DFT results

PBE with spin-orbit coupling, by independent particles and with the shift to HSE06's gap predicts that cesium rubidium lead bromide (CsRbPb2Br6) (I-42m, No. 121) (gap: HSE06, wavelength: 589, thickness: 500) has an ion-clamped dielectric constant (independent-particle approximation, SOC included) of 4.79.